r²SCAN gives CuInSi₂O₆ (R32) a cell volume V (hexagonal axes, Z = 3) of 262.9 Å³ and a volume per atom of 8.763 Å³.
LDA gives CuO (P4₂/mmc) a cell volume V of 41.14 Å³, a number of formula units Z of 2 and a volume per atom of 10.28 Å³.
r2SCAN+rVV10 gives chalcopyrite MgSiP2 (I-42d) a cell volume V (Z = 4) of 331.7 Å³.
GGA-PBE gives In₄Au₃P₇ (R3m) a cell volume V (hexagonal axes) of 1016 Å³, a number of formula units Z of 3 and a volume per atom of 24.18 Å³.
GGA-PBE gives CSi3 (P3m1) a cell volume V of 59.72 Å³ and a number of atoms in the cell of 4.
HSE06+D3 gives SiAs₄Se₈ (C2) a cell volume V of 679.9 Å³ and a number of atoms in the cell of 26.
GGA-PBE gives K2MgMnF6 (C2/m) a cell volume V (Z = 2) of 288.7 Å³.
GGA-PBE gives CO2 (P6222) a cell volume V of 73.95 Å³, a number of atoms in the cell of 9 and a volume per atom of 8.216 Å³.
r²SCAN predicts that Sc₃Co₆AlIn₂ (C2/m) has a cell volume V of 337.8 Å³ and a number of atoms in the cell of 24.
PET-MAD-S 1.6 (machine-learned potential) predicts that WTiSiN (Pmm2) has a cell volume V (4 atoms) of 50.95 Å³ and a volume per atom of 12.74 Å³.
r2SCAN+rVV10 gives C₂₂H₂₀N₄O₆ (P1̄) a cell volume V of 489.3 Å³, a number of formula units Z of 1 and a volume per atom of 9.410 Å³.
r2SCAN+rVV10 predicts that KPtVS₄ (P4₂/mnm) has a cell volume V (28 atoms) of 711.5 Å³.